With DFT-r2SCAN, we obtain for CaZrTaIr2 (space group I-4m2) a states at the Fermi level per eV per atom of its element (Ca 3d) of 0.30, a states at the Fermi level per eV per atom of its element (Zr 4d) of 0.62, a states at the Fermi level per eV per atom of its element (Ta 5d) of 0.87 and a states at the Fermi level per eV per atom of its element (Ir 5d) of 0.20.